DFT results

When cubic Sc2O3 (110) deposited on tetragonal Si3Ge (112) [diamond structure (110)] is calculated with r2SCAN+rVV10, the work of separation is 1.17 J/m², the shortest distance across is 1.69 Å and the interface dipole is -2.18 eV.